Calculations on WMoB (Fmmm) with r2SCAN (remark: with spin-orbit coupling) yield a formation energy ΔEcp relative to the most competing phases of 53 meV atom⁻¹.
With r2SCAN, we obtain for monoclinic intermetallic NbPt (P2/m) a mean Pt-site bond distance (CN = 12) of 2.840 Å.
With r2SCAN, we obtain for trigonal intermetallic HfNiPdAl (P-3m1) (remark: metallic, and in good metals electrons carry most of the heat) a ratio of bulk modulus to shear modulus of 2.65, a compressional wave velocity of 5.02 km/s, a transverse elastic wave velocity vt of 2.52 km/s, a Debye-averaged speed of sound of 2.82 km/s, a ΘD of 337 K and a κL,min of 0.90 W/(m·K).
Calculations on tetragonal Zr2Si (zirconium silicide) (I4/mcm) with r2SCAN yield a lowest principal value of ρe-ph at 300 K from the r2SCAN functional of 12.04 uOhm cm, a resistivity ratio of the least conductive to the most conductive direction at the r2SCAN level of 2.61, a Ziman resistivity ρe-ph at T = 77 K (r²SCAN) of 2.44 uOhm cm, a r2SCAN phonon-limited TCR at 300 K of 0.380 % per K, a τ_Drude (300 K, r2SCAN) of 19.1 fs and a Drude plasma frequency calculated with r2SCAN of 3.54 eV.
Calculations on Sc3Cu2In3 (P-62m) with r2SCAN yield a small-sphere absorption in water over the 400–700 nm range of 19 μm²/μm³ and a small-sphere absorption in water over the 700–1350 nm range of 6.1 μm²/μm³.
With r2SCAN+U+rVV10, we obtain for monoclinic Cs2Tl2MnCl6 (cesium thallium manganese chloride) (C2/m) a Cs 5p orbital occupancy per atom of 6.0, a mean energy of the filled cesium 5p states measured from the valence band edge of -7.30 eV, a Tl 6s orbital occupancy per atom of 1.9, a mean energy of the filled thallium 6s states measured from the valence band edge of -3.64 eV, a Tl 6p orbital occupancy per atom of 0.8 and a Mn 3d orbital occupancy per atom of 5.2.
Calculations on orthorhombic PtSiP (Pbca) with r2SCAN yield a formation energy per atom of -0.61 eV atom⁻¹.
Calculations on C12H16N6O6 (P21/c) with r2SCAN+rVV10 yield a mh* (9° from c) of 2.3 m_e and a hole mass 9° off the bc-plane normal of 10 m_e.
Calculations on cubic Zr3Al2O (zirconium aluminum oxide) (P4132) with r2SCAN yield a modulus of rigidity of 91.8 GPa, a Young's modulus of elasticity of 227 GPa, a Poisson's ratio (μ) of 0.24, a mass density of 5.71 g/cm^3, a bulk modulus B of 144 GPa and a universal anisotropic index of 0.00.
Calculations on the I4/mcm W5Si3 (110)/P6422 TaSi2 (10-10) interface with r2SCAN+rVV10 yield a work of separation of 3.83 J/m2, a smallest cross-interface atomic separation of 2.41 Å and a ΔΦ (W5Si3 relative to TaSi2) of 0.92 eV.
Calculations on alpha-PbO (P4/nmm) with rVV10 yield a lowest zone-center optical phonon frequency (negative if imaginary) of 81.25 cm⁻¹.
With r2SCAN with HSE06 band edges, we obtain for magnesium incorporated on the aluminum sublattice in Rh2O3(II)-type Al2O3 (in the growth that favours it most) (remark: further charges may be stable) an energy of formation for net charge +1 with the electron chemical potential at the VBM of 3.73 eV, an energy of formation for net charge 0 with the electron chemical potential at the VBM of 3.60 eV and an energy of formation for net charge -1 with the electron chemical potential at the VBM of 5.30 eV.
Calculations on trigonal intermetallic CoPdNi4 (P3m1) (-1.2% uniaxial strain along [11-20]) with PET-OMat-S (machine-learned potential) yield a lowest zone-center optical phonon frequency (negative if imaginary) of 63.30 cm⁻¹.
With r2SCAN shifted to the HSE06 gap + spin-orbit coupling, we obtain for tetragonal Pb2BaBrF5 (P4/nmm) a direct absorption onset at α = 1 μm⁻¹ of 4.23 eV, a calculated E_onset − Eg of 0.25 eV, a direct absorption onset at α = 10 μm⁻¹ of 4.58 eV, an absorption coefficient at 589 nm from direct transitions of 0.00 per μm and a limiting efficiency of a 0.5-micrometre-thick solar cell based on the direct absorption spectrum of 0.0 %.
Calculations on monoclinic InCsP2Se7 (C2) with r2SCAN+rVV10 yield an absolute value of eQV_zz/h at the indium nucleus of 42.9 MHz, a highest NQR transition frequency for In of 6.61 MHz, a Vzz(P) of 2.59 ×10²¹ V/m² and an asymmetry parameter of the electric field gradient at P of 0.13.
With r2SCAN, we obtain for orthorhombic GaCuTeS(1 0 1) (I212121) (Te termination above Ga, from the bulk band edges) a surface IP of 4.89 eV.
Calculations on tetragonal DyNi10Si2 (dysprosium nickel silicide) (P4/nmm) with r2SCAN yield an ε″ (interband, 0.5 eV) of 93, an ε″ (interband, 0.75 eV) of 67, an ε″ (interband, 1 eV) of 46, an ε″ (interband, 1.25 eV) of 35, an ε″ (interband, 1.5 eV) of 29 and an ε″ (interband, 2 eV) of 23.
Calculations on a 2D sheet of rhombohedral SrGe2P2 (R-3m) (1 layer) with r2SCAN+rVV10 yield an average nearest-neighbor distance of 2.602 Å, a thickness between the outermost atoms of 6.559 Å and a lattice parameter along the a axis of 3.789 Å.
Calculations on iron incorporated on the molybdenum sublattice in 2H-MoSe2 (P63/mmc) with r2SCAN+rVV10 with HSE06 band edges (remark: The perfect crystal gains by a distortion that a defect or a carrier set off in another calculation, so it is probably unstable at 0 K, and these numbers are for the undistorted form) yield an unpaired-electron count n_unp at a net charge of +1 of 1, an unpaired-electron count n_unp at a net charge of 0 of 2, an unpaired-electron count n_unp at a net charge of -1 of 3 and an unpaired-electron count n_unp at a net charge of -2 of 4.
With r2SCAN, we obtain for orthorhombic Ag2MgTeSe4 (Imma) (-0.5% biaxial strain in the (010) plane) a lattice parameter along the a axis of 7.880 Å, a length of lattice vector b of 8.068 Å, a c of 11.21 Å, a mass density of 6.368 g/cm^3, an average nearest-neighbor distance of 2.776 Å and a smallest first-neighbour distance of selenium of 2.746 Å.
Calculations on holes in C8H6Br2HgN4 (P21/c) with r2SCAN + spin-orbit coupling yield a maximum power factor per unit relaxation time (PF/τ) for Seebeck magnitudes ≥ 100 μV/K at 300 K of 11 ×10¹⁰ W/(m K² s).
With r2SCAN+rVV10 with HSE06 band edges, we obtain for a P21/m TiS3 (001)/Fm-3m SrO (100) heterostructure a valence band offset (TiS3 relative to SrO) of -0.115 eV and a conduction band offset (TiS3 relative to SrO) of -3.80 eV.
With r2SCAN, we obtain for monoclinic LiPm2OsO6 (lithium promethium osmium oxide) (P21/c) (remark: 4f levels left out) an energy above the convex hull of 0.0 meV atom⁻¹, a mass density of 8.08 g/cm^3, a net magnetic moment excluding 4f moments of 0.00 μB per formula unit and a ΔEf with SOC of -2.680 eV atom⁻¹.
Calculations on monoclinic Mg2AsO4F (Cc) with r2SCAN (remark: signs depend on the cell's orientation) yield a piezoelectric stress coefficient e11 of -0.20 C m⁻², a piezoelectric stress coefficient e12 of -0.25 C m⁻², a piezoelectric stress coefficient e13 of 0.05 C m⁻², a piezoelectric stress coefficient e15 of -0.09 C m⁻², a piezoelectric stress coefficient e24 of 0.00 C m⁻² and a piezoelectric stress coefficient e26 of -0.09 C m⁻².